Computed values

Compound, Symmetry, System, Method, Remark, Result
tetragonal Ca₂YW₂O₈(AsO₄), I4₁/a, "(103) slab, Ca₂YO₂ termination above O", r2SCAN, -, energy of occupied surface states above the valence band maximum 0.45 eV; direction-averaged surface stress (tensile positive) 0.5 N/m
InP4N7, Pmn21, "(100) surface, ending in P over N, from the bulk band edges", HSE06, -, surface ionisation energy 6.8 eV
orthorhombic RuRhInSn, Pmmm, -, r2SCAN, -, worst-axis ρ0λ 20.9 ×10⁻¹⁶ Ω m²
PdSi on Ga₂AsP(001), -, -, r2SCAN with HSE06 band edges, this method failed a lab check: a barrier's change between two contacts on one III–V crystal; this method failed a lab check: a barrier's change between two nitrides or other such compounds on Si or Ge, n-type barrier height 1.18 eV; p-type barrier height 0.63 eV
C2/m Al2O3(100) on Fm-3m NaBr(100), -, -, r2SCAN+rVV10 with HSE06 band edges, -, valence-band edge of Al₂O₃ above that of NaBr -0.793 eV; conduction-band edge of Al₂O₃ above that of NaBr 0.507 eV
monoclinic SrPbC₄N₄S₄, C2, -, r2SCAN, -, lowest Γ-point phonon frequency excluding acoustic modes (imaginary reported as negative) 36.65 1/cm
Ca2NiZn7, P-4m2, -, r2SCAN, -, "width of the energy range where the principal components of Re ε differ in sign 0.00 eV; mean ε2 over 800–2500 nm (interband only, no Drude term) 44"
Sc3FeO6, Cmc21, spins alternating (001) planes, PBEsol, -, average volume per atom 11 Å³ per atom
tetragonal KNa₂O(OH), I4mm, Vac_Na, HSE06, further charges may be stable, (0/−) charge transition level above the VBM 0.78 eV; (0/−) charge transition level below the CBM 3.06 eV
monoclinic SnZnGe₂O₆, C2/c, -, PBEsol, -, a-axis length 10.93 angstrom; b 10.16 angstrom; lattice parameter c 5.615 angstrom; ρ_calc 4.804 g/cm³; mean NN distance 1.808 angstrom; β angle of the conventional unit cell 109.5 degrees
tetragonal CuGa₃As₂Se₂, P-4m2, "Mg_Ga, site 2f at 0.5 0.5 0.25", r2SCAN with HSE06 band edges, -, (0/−) charge transition level above the VBM 0.05 eV; (0/−) charge transition level below the CBM 0.92 eV
orthorhombic NbV₃Ni₂, Fmm2, -, HSE06, -, N(E) within ~0.2 eV of EF 0.769 states/eV per atom
ZrFeRhAl, F-43m, at 600 K, r2SCAN, -, phonon frequency below which 50% of the heat is carried 103 1/cm; phonon frequency below which 90% of the heat is carried 217 1/cm
AsH, Cm, -, rev-vdW-DF2, doubtful, average volume per atom 16 Å³ per atom
tetragonal Cu₃GaTe₄, I-42m, -, vdW-DF-cx, -, N(E) within ~0.2 eV of EF 0.609 states/eV per atom
monoclinic PdAgAu, C2/m, -, r2SCAN, -, "ħω_p (intraband, unscreened) 6.23 eV; lowest principal unscreened plasma frequency 5.50 eV; −ε′/ε″ (633 nm) 0.41; solar-weighted absorptance of an optically thick sample 35 %; luminous transmittance T_lum for a 10 nm thin film 28 %; width of the energy range where the principal components of Re ε differ in sign 0.00 eV"
hexagonal Li₃N (lithium nitride), P6/mmm, -, r2SCAN with spin–orbit coupling, -, intrinsic thermopower at 900 K -556 uV/K
hexagonal CaTa₃S₆, P6₃/mcm, -, r2SCAN, -, incompressibility 72 GPa
tetragonal PdAgGa₂, P4/mmm, -, r2SCAN+SOC, doubtful, average band velocity magnitude at EF 9.163 10⁵ m/s
trigonal PdCo₇Ge₄, P-3m1, -, MACE-MPA-0 (machine-learned potential), -, GH 46.29 GPa; Young's modulus E in the Hill approximation 127.5 GPa; elastic tensor component C11 278.3 GPa; elastic tensor component C12 188.7 GPa; elastic tensor component C13 115.4 GPa; elastic tensor component C33 204.9 GPa
A15 trimolybdenum silicide, -, -, r2SCAN, -, electric field gradient Vzz at Mo 4.88 ×10²¹ V/m²; Mo-site field-gradient asymmetry parameter 0.00; absolute value of the nuclear quadrupole coupling constant of molybdenum 2.60 MHz; highest nuclear quadrupole resonance frequency of molybdenum 0.779 MHz; electric field gradient Vzz at Si 0.00 ×10²¹ V/m²
triclinic SrSb₂F₁₂, P-1, -, r2SCAN+rVV10, -, Sb 5s electron count per atom (filled states) 0.6; occupied Sb 5s band center relative to the valence band maximum -6.70 eV; Sb 5p electron count per atom (filled states) 0.8; occupied Sb 5p band center relative to the valence band maximum -3.56 eV; F 2p electron count per atom (filled states) 5.6; occupied F 2p band center relative to the valence band maximum -1.49 eV
orthorhombic Ni₄SnAs₃, Cmcm, -, r2SCAN, -, shear modulus G 55.3 GPa; elastic modulus (E) 147 GPa
tetragonal KNaHgTe₂, I-4m2, -, r2SCAN+rVV10, -, Te 5p electron count per atom (filled states) 5.0; occupied Te 5p band center relative to the valence band maximum -1.62 eV